Compound & Symmetry & Case & Theory & HSE06 conduction-band effective mass in the light-mass direction [m_0] & Assured HSE06 electron DOS effective mass [m_0] & n-type Fermi surface complexity factor N$_{v}$*K* from HSE06 & Assured N$_{v}$*K* for electrons (HSE06) & HSE06 minimum direct CB1–CB2 splitting near the CBM [eV] & Minimum vertical separation between the two lowest conduction bands near the CBM (HSE06, up to 5 eV) [eV] \\
\hline
AlTe$_{2}$Br$_{4}$ & I4/mmm & carriers: electrons & HSE06 & 0.63 & 2.49 & 4.3 & 4.3 & 0.64 & 0.64 \\